First-principles data

According to r2SCAN+rVV10, tetragonal Ba2HfS4 (I4/mmm) has a volume of the unit cell of 381.5 Å³ and a number of atoms in the cell of 14. At the DFT-HSE06 level, 3R-ScAgO2 shows a volume of the unit cell (hexagonal axes, Z = 3) of 167.2 Å³. At the PET-OMat-S (machine-learned potential) level, rhombohedral YScAl2N4 (R-3m) shows a volume of the unit cell (hexagonal axes) of 257.9 Å³, a number of formula units Z of 3 and a volume per atom of 10.75 Å³. According to r2SCAN+rVV10, orthorhombic CoC4 (Pmmm) has a volume of the unit cell of 39.65 Å³ and a number of formula units Z of 1. According to DFT-r2SCAN, monoclinic KTi2Si4O12 (C2/m) has a volume of the unit cell (Z = 2) of 474.6 Å³. According to PET-OMat-S (machine-learned potential), monoclinic Na3Cr3GeO8 (P2/m) has a volume of the unit cell (Z = 1) of 170.5 Å³. At the OFR2 level, rock-salt scandium mononitride (Fm-3m) shows a volume of the unit cell (8 atoms) of 90.28 Å³. According to r2SCAN+rVV10, tetragonal K2BaSiTe4 (I-42m) has a volume of the unit cell (16 atoms) of 573.0 Å³. At the DFT-r2SCAN level, orthorhombic La2Ir2In (Immm) shows a volume of the unit cell (10 atoms) of 237.3 Å³. At the r2SCAN+D3(BJ) level, trigonal HfWTiN3 (P-3m1) shows a volume of the unit cell of 123.4 Å³ and a number of atoms in the cell of 12. According to DFT-PBEsol, hexagonal TaCo (P-6m2) has a volume of the unit cell (Z = 1) of 28.25 Å³. According to MS-B86bl, monoclinic In2SnI4 (C2/m) has a volume of the unit cell (Z = 2) of 695.8 Å³. According to DFT-r2SCAN, Ir2FeGa (P4/mcc) has a volume of the unit cell (Z = 16) of 872.3 Å³. At the DFT-r2SCAN level, trigonal KInMo2O8 (P-3m1) shows a volume of the unit cell of 212.9 Å³ and a number of formula units Z of 1. According to PBE+D3(BJ), rhombohedral Hf3S5Te (R3) has a volume of the unit cell (hexagonal axes) of 629.9 Å³, a number of atoms in the cell of 27 and a volume per atom of 23.33 Å³. At the OFR2 level, rhombohedral Hf2V3Pt (R-3m) shows a volume of the unit cell (hexagonal axes) of 287.8 Å³, a number of formula units Z of 3 and a volume per atom of 15.99 Å³. According to r2SCAN+rVV10, Pd2SeS3 (P21) has a volume of the unit cell of 237.7 Å³ and a number of formula units Z of 2. According to PBE+D3(BJ), rhombohedral ZnGeN2 (zinc germanium nitride) (R-3m) has a volume of the unit cell (hexagonal axes, Z = 3) of 114.6 Å³ and a volume per atom of 9.550 Å³. According to DFT (LDA), cubic Hf4Zr4Mo3WIr4 (P-43m) has a volume of the unit cell of 270.2 Å³, a number of formula units Z of 1 and a volume per atom of 16.89 Å³. According to DFT-r2SCAN, triclinic InGa3Se6 (P1) has a volume of the unit cell of 264.7 Å³ and a number of atoms in the cell of 10. At the LAK level, tetragonal Hf4PtPd (P4/mmm) shows a volume of the unit cell (6 atoms) of 120.1 Å³. According to DFT-r2SCAN, FePd2Mn3Ni9 (Imm2) has a volume of the unit cell of 357.5 Å³ and a number of formula units Z of 2. According to r2SCAN+U, monoclinic Cu2CrO5 (C2/c) has a volume of the unit cell (32 atoms) of 364.5 Å³. According to DFT-r2SCAN, cubic Hf3InC (Pm-3m) has a volume of the unit cell (Z = 1) of 91.10 Å³ and a volume per atom of 18.22 Å³.